Q: What does r2SCAN+rVV10 give for Ba2Rh2SnSi (space group P4mm)?
A: The states at the Fermi level per eV per atom of its element (Ba 5d) is 0.60, the states at the Fermi level per eV per atom of its element (Rh 4d) is 0.23, the states at the Fermi level per eV per atom of its element (Sn 5s) is 0.012, the states at the Fermi level per eV per atom of its element (Sn 5p) is 0.23 and the states at the Fermi level per eV per atom of its element (Si 3p) is 0.18.

Task: estimate the r2SCAN result for V3MnFe2 (space group P4/mmm, #123).
Answer: states at the Fermi level per eV per atom of its element (V 3d) 0.46, states at the Fermi level per eV per atom of its element (Mn 3d) 0.26 and states at the Fermi level per eV per atom of its element (Fe 3d) 0.27

Q: What does r2SCAN give for Ta2Ni3Si (space group R-3m, #166)?
A: The states at the Fermi level per eV per atom of its element (Ta 5d) is 0.63, the states at the Fermi level per eV per atom of its element (Ni 3d) is 0.38 and the states at the Fermi level per eV per atom of its element (Si 3p) is 0.18.

Task: estimate the r2SCAN result for FeB (iron monoboride) (space group Cmcm, #63).
Answer: states at the Fermi level per eV per atom of its element (Fe 3d) 0.78 and states at the Fermi level per eV per atom of its element (B 2p) 0.11

Q: What does r2SCAN give for Ba2Sr6Ca3 (space group Immm)?
A: The states at the Fermi level per eV per atom of its element (Ba 5d) is 0.74, the states at the Fermi level per eV per atom of its element (Sr 4d) is 0.76 and the states at the Fermi level per eV per atom of its element (Ca 3d) is 0.58.

Task: estimate the r2SCAN result for Sc3Ir4Al (space group Pmmm).
Answer: states at the Fermi level per eV per atom of its element (Sc 3d) 0.031, states at the Fermi level per eV per atom of its element (Ir 5d) 0.12 and states at the Fermi level per eV per atom of its element (Al 3p) 0.044

Task: estimate the r2SCAN result for MoIr2Zn (space group P4/mmm).
Answer: states at the Fermi level per eV per atom of its element (Mo 4d) 0.66, states at the Fermi level per eV per atom of its element (Ir 5d) 0.50 and states at the Fermi level per eV per atom of its element (Zn 3d) 0.017

Q: What does r2SCAN+U+rVV10 give for CsFe2Br8 (space group C2/m, #12)?
A: The states at the Fermi level per eV per atom of its element (Fe 3d) is 0.021 and the states at the Fermi level per eV per atom of its element (Br 4p) is 0.15.

Task: estimate the r2SCAN result for Sc12TiAl3 (space group P4/mmm, #123).
Answer: states at the Fermi level per eV per atom of its element (Sc 3d) 0.92, states at the Fermi level per eV per atom of its element (Ti 3d) 0.68 and states at the Fermi level per eV per atom of its element (Al 3p) 0.19

Task: estimate the r2SCAN result for YSc4In15 (space group P4/mmm, #123).
Answer: states at the Fermi level per eV per atom of its element (Y 4d) 0.51, states at the Fermi level per eV per atom of its element (Sc 3d) 0.70, states at the Fermi level per eV per atom of its element (In 5s) 0.12 and states at the Fermi level per eV per atom of its element (In 5p) 0.24

Q: What does r2SCAN give for Sr2Pd2Pb (space group C2/c, #15)?
A: The states at the Fermi level per eV per atom of its element (Sr 4d) is 0.49, the states at the Fermi level per eV per atom of its element (Pd 4d) is 0.33, the states at the Fermi level per eV per atom of its element (Pb 6s) is 0.033 and the states at the Fermi level per eV per atom of its element (Pb 6p) is 0.97.

Q: What does r2SCAN give for Nb4AuAl (space group Cmmm, #65)?
A: The states at the Fermi level per eV per atom of its element (Nb 4d) is 0.87, the states at the Fermi level per eV per atom of its element (Au 5d) is 0.14 and the states at the Fermi level per eV per atom of its element (Al 3p) is 0.36.

Q: What does r2SCAN give for La3In3AlGe2 (space group P-62m)?
A: The states at the Fermi level per eV per atom of its element (Ge 4p) is 0.13.

Task: estimate the r2SCAN+rVV10 result for La6Sb3As2P (space group C2/m, #12).
Answer: states at the Fermi level per eV per atom of its element (La 5d) 0.061, states at the Fermi level per eV per atom of its element (La 4f) 0.014, states at the Fermi level per eV per atom of its element (Sb 5s) 0.00, states at the Fermi level per eV per atom of its element (Sb 5p) 0.074, states at the Fermi level per eV per atom of its element (As 4s) 0.00 and states at the Fermi level per eV per atom of its element (As 4p) 0.039

Q: What does r2SCAN give for MgPd2Al2 (space group P4/mbm)?
A: The states at the Fermi level per eV per atom of its element (Pd 4d) is 0.12 and the states at the Fermi level per eV per atom of its element (Al 3p) is 0.26.

Q: What does r2SCAN give for Pd4Pt5Ge4 (space group I4/m, #87)?
A: The states at the Fermi level per eV per atom of its element (Pd 4d) is 0.26, the states at the Fermi level per eV per atom of its element (Pt 5d) is 0.35, the states at the Fermi level per eV per atom of its element (Ge 4s) is 0.084 and the states at the Fermi level per eV per atom of its element (Ge 4p) is 0.30.

Q: What does r2SCAN give for YRuAl3 (space group Pm-3m, #221)?
A: The states at the Fermi level per eV per atom of its element (Y 4d) is 0.38, the states at the Fermi level per eV per atom of its element (Ru 4d) is 0.65 and the states at the Fermi level per eV per atom of its element (Al 3p) is 0.19.

Q: What does r2SCAN give for Hf3B2Bi (space group P63/mmc)?
A: The states at the Fermi level per eV per atom of its element (Hf 5d) is 0.28, the states at the Fermi level per eV per atom of its element (B 2p) is 0.19, the states at the Fermi level per eV per atom of its element (Bi 6s) is 0.012 and the states at the Fermi level per eV per atom of its element (Bi 6p) is 0.29.

Q: What does r2SCAN give for Nb5Si (space group Cmmm, #65)?
A: The states at the Fermi level per eV per atom of its element (Nb 4d) is 0.70 and the states at the Fermi level per eV per atom of its element (Si 3p) is 0.30.

Q: What does r2SCAN+rVV10 give for LaZrBi3 (space group Pbcm, #57)?
A: The states at the Fermi level per eV per atom of its element (La 5d) is 0.33, the states at the Fermi level per eV per atom of its element (La 4f) is 0.076, the states at the Fermi level per eV per atom of its element (Zr 4d) is 0.61, the states at the Fermi level per eV per atom of its element (Bi 6s) is 0.020 and the states at the Fermi level per eV per atom of its element (Bi 6p) is 0.30.

Task: estimate the r2SCAN result for ZnGaAl2 (space group P4/mmm).
Answer: states at the Fermi level per eV per atom of its element (Zn 3d) 0.016, states at the Fermi level per eV per atom of its element (Ga 4s) 0.093, states at the Fermi level per eV per atom of its element (Ga 4p) 0.23 and states at the Fermi level per eV per atom of its element (Al 3p) 0.24

Task: estimate the r2SCAN result for W3MnIr4 (space group I4/mmm).
Answer: states at the Fermi level per eV per atom of its element (W 5d) 0.60, states at the Fermi level per eV per atom of its element (Mn 3d) 0.49 and states at the Fermi level per eV per atom of its element (Ir 5d) 0.32

Q: What does r2SCAN+rVV10 give for LaAgBi2 (space group P4/nmm, #129)?
A: The states at the Fermi level per eV per atom of its element (La 5d) is 0.22, the states at the Fermi level per eV per atom of its element (La 4f) is 0.098, the states at the Fermi level per eV per atom of its element (Ag 4d) is 0.047, the states at the Fermi level per eV per atom of its element (Bi 6s) is 0.017 and the states at the Fermi level per eV per atom of its element (Bi 6p) is 0.38.

Task: estimate the r2SCAN result for Mg3GaSn2 (space group Cmmm, #65).
Answer: states at the Fermi level per eV per atom of its element (Ga 4s) 0.088, states at the Fermi level per eV per atom of its element (Ga 4p) 0.39, states at the Fermi level per eV per atom of its element (Sn 5s) 0.059 and states at the Fermi level per eV per atom of its element (Sn 5p) 0.46